Computed values

r²SCAN+rVV10 run on CsCuSbSe3 [P21/m] finished: energy above hull = 47 meV/atom, cohesive energy = 3.23 eV/atom, states at Fermi level = 0.57 per eV per atom, unenhanced Sommerfeld coefficient = 8.04 mJ/(mol K²), density = 5.23 g/cm³, formation energy with spin-orbit coupling = -0.591 eV/atom
r2SCAN run on YScCu2Sn2 [P3m1] finished: energy above hull = 18 meV/atom, cohesive energy = 4.37 eV/atom, states at Fermi level = 0.14 per eV per atom, unenhanced Sommerfeld coefficient = 1.98 mJ/(mol K²), density = 6.80 g/cm³, formation energy with spin-orbit coupling = -0.627 eV/atom
r2SCAN run on YCo2Al3 [Imma] finished: energy above hull = 78 meV/atom, cohesive energy = 4.50 eV/atom, states at Fermi level = 0.51 per eV per atom, unenhanced Sommerfeld coefficient = 7.14 mJ/(mol K²), density = 5.02 g/cm³
r2SCAN run on La3NiPt2Sn3 [P-62m] finished: energy above hull = 0.0 meV/atom, cohesive energy = 5.19 eV/atom, states at Fermi level = 0.32 per eV per atom, unenhanced Sommerfeld coefficient = 6.84 mJ/(mol K²), density = 9.64 g/cm³, formation energy with spin-orbit coupling = -1.002 eV/atom
r2SCAN run on AcNiSi3 [I4mm] finished: energy above hull = 0.0 meV/atom, cohesive energy = 5.02 eV/atom, states at Fermi level = 0.22 per eV per atom, unenhanced Sommerfeld coefficient = 2.55 mJ/(mol K²), density = 6.84 g/cm³, formation energy with spin-orbit coupling = -0.579 eV/atom
r2SCAN run on Ti2Fe [Cmcm] finished: energy above hull = 34 meV/atom, cohesive energy = 4.80 eV/atom, states at Fermi level = 0.71 per eV per atom, unenhanced Sommerfeld coefficient = 5.04 mJ/(mol K²), density = 5.83 g/cm³
r2SCAN run on GdZnSn2 [P4/nmm] finished: energy above hull = 23 meV/atom, cohesive energy = 3.48 eV/atom, states at Fermi level = 0.36 per eV per atom, unenhanced Sommerfeld coefficient = 3.40 mJ/(mol K²), density = 8.10 g/cm³, formation energy with spin-orbit coupling = -0.476 eV/atom
r2SCAN run on TaNb14Rh [P4/mmm] finished: energy above hull = 1 meV/atom, cohesive energy = 6.56 eV/atom, states at Fermi level = 1.05 per eV per atom, unenhanced Sommerfeld coefficient = 39.5 mJ/(mol K²), density = 9.30 g/cm³, formation energy with spin-orbit coupling = -0.093 eV/atom